Simulation summary

Calculations on Dy on Ag's site in BaAgTeF (P4/nmm) (in the growth that favours it most) with r2SCAN+rVV10 with HSE06 band edges yield a defect formation energy of the -4 charge state for E_F at the valence band edge of 14.97 eV. With r2SCAN with HSE06 band edges, we obtain for a missing Ti atom in ZnTi(BO3)2 (P21/c) (in the growth that favours it most) a defect formation energy of the -3 charge state for E_F at the valence band edge of 13.12 eV and a defect formation energy of the -4 charge state for E_F at the valence band edge of 15.38 eV. Calculations on a Hg-on-S antisite in Rb2Hg3S4 (Ibam) (in the growth that favours it most) with r2SCAN+rVV10 with HSE06 band edges (remark: further charges may be stable) yield a defect formation energy of the +2 charge state for E_F at the valence band edge of -1.62 eV, a defect formation energy of the +1 charge state for E_F at the valence band edge of 0.00 eV, a defect formation energy of the 0 charge state for E_F at the valence band edge of 1.45 eV, a defect formation energy of the -1 charge state for E_F at the valence band edge of 3.91 eV, a defect formation energy of the -2 charge state for E_F at the valence band edge of 5.87 eV and a defect formation energy of the -3 charge state for E_F at the valence band edge of 8.70 eV. With r2SCAN with HSE06 band edges, we obtain for interstitial H in RuAsP (Pmn21) (in the growth that favours it most) (remark: further charges may be stable) a defect formation energy of the +1 charge state for E_F at the valence band edge of 0.82 eV. With r2SCAN with HSE06 band edges, we obtain for Pb on Bi's site in BiNbO4 (P-1) (site 2i at 0.27 0.12 0.63, in the growth that favours it most) a defect formation energy of the +1 charge state for E_F at the valence band edge of 0.21 eV, a defect formation energy of the 0 charge state for E_F at the valence band edge of 1.33 eV and a defect formation energy of the -1 charge state for E_F at the valence band edge of 2.13 eV. Calculations on F on Se's site in 3R-WSe2 (R3m) (site 3a at 0 0 0.25, in the growth that favours it most) with r2SCAN+rVV10 with HSE06 band edges yield a defect formation energy of the +1 charge state for E_F at the valence band edge of 1.15 eV, a defect formation energy of the 0 charge state for E_F at the valence band edge of 1.99 eV, a defect formation energy of the -1 charge state for E_F at the valence band edge of 3.25 eV, a defect formation energy of the -2 charge state for E_F at the valence band edge of 5.01 eV and a defect formation energy of the -3 charge state for E_F at the valence band edge of 6.98 eV. Calculations on Sm incorporated on the Pr sublattice in Pr2O2Te (I4/mmm) (in the growth that favours it most) with r2SCAN with HSE06 band edges yield a defect formation energy of the +1 charge state for E_F at the valence band edge of 0.07 eV and a defect formation energy of the 0 charge state for E_F at the valence band edge of 0.10 eV. With r2SCAN with HSE06 band edges, we obtain for a Ga-on-Be antisite in CuBeGaSe3 (Cm) (in the growth that favours it most) (remark: further charges may be stable) a defect formation energy of the +1 charge state for E_F at the valence band edge of -0.21 eV and a defect formation energy of the -1 charge state for E_F at the valence band edge of 2.82 eV. Calculations on Li incorporated on the Zn sublattice in orthorhombic ZnSiN2 (in the growth that favours it most) with r2SCAN with HSE06 band edges (remark: further charges may be stable) yield a defect formation energy of the 0 charge state for E_F at the valence band edge of 2.30 eV and a defect formation energy of the -1 charge state for E_F at the valence band edge of 3.10 eV. With r2SCAN with HSE06 band edges, we obtain for C incorporated on the O sublattice in CaCrO4 (I41/amd) (in the growth that favours it most) (remark: further charges may be stable) a defect formation energy of the +2 charge state for E_F at the valence band edge of 2.96 eV, a defect formation energy of the +1 charge state for E_F at the valence band edge of 4.74 eV and a defect formation energy of the -2 charge state for E_F at the valence band edge of 16.16 eV. With r2SCAN with HSE06 band edges, we obtain for Sn incorporated on the Dy sublattice in cubic Dy2O3 (site 8a at 0 0 0, in the growth that favours it most) a defect formation energy of the +1 charge state for E_F at the valence band edge of -2.59 eV, a defect formation energy of the 0 charge state for E_F at the valence band edge of 1.76 eV and a defect formation energy of the -1 charge state for E_F at the valence band edge of 5.30 eV. Calculations on interstitial S in ScAsS3 (Pnma) (in the growth that favours it most) with r2SCAN+rVV10 with HSE06 band edges (remark: further charges may be stable) yield a defect formation energy of the -2 charge state for E_F at the valence band edge of 4.81 eV. With r2SCAN with HSE06 band edges, we obtain for a missing O atom in K3Sm(PO4)2 (P21/m) (site 2e at 0.94 0.25 0.9, in the growth that favours it most) (remark: further charges may be stable; By its imaginary polar vibration the perfect crystal would distort at 0 K, and these numbers are for the undistorted form) a defect formation energy of the +2 charge state for E_F at the valence band edge of -3.75 eV, a defect formation energy of the +1 charge state for E_F at the valence band edge of -1.92 eV and a defect formation energy of the 0 charge state for E_F at the valence band edge of 0.79 eV. With r2SCAN with HSE06 band edges, we obtain for a missing Sb atom in AgNiSbS3 (P212121) (in the growth that favours it most) a defect formation energy of the +1 charge state for E_F at the valence band edge of 1.67 eV, a defect formation energy of the -1 charge state for E_F at the valence band edge of 2.53 eV, a defect formation energy of the -2 charge state for E_F at the valence band edge of 3.99 eV and a defect formation energy of the -3 charge state for E_F at the valence band edge of 5.46 eV. Calculations on Th vacancy in Ba3ThSe5S2 (Imm2) (in the growth that favours it most) with r2SCAN+rVV10 with HSE06 band edges (remark: further charges may be stable) yield a defect formation energy of the +4 charge state for E_F at the valence band edge of 3.02 eV, a defect formation energy of the +3 charge state for E_F at the valence band edge of 2.84 eV, a defect formation energy of the +2 charge state for E_F at the valence band edge of 2.70 eV, a defect formation energy of the +1 charge state for E_F at the valence band edge of 3.04 eV, a defect formation energy of the 0 charge state for E_F at the valence band edge of 3.75 eV and a defect formation energy of the -1 charge state for E_F at the valence band edge of 4.68 eV. Calculations on interstitial H in CuP10 (P-1) (in the growth that favours it most) with r2SCAN+rVV10 with HSE06 band edges yield a defect formation energy of the +1 charge state for E_F at the valence band edge of 0.60 eV, a defect formation energy of the 0 charge state for E_F at the valence band edge of 1.84 eV and a defect formation energy of the -1 charge state for E_F at the valence band edge of 2.80 eV.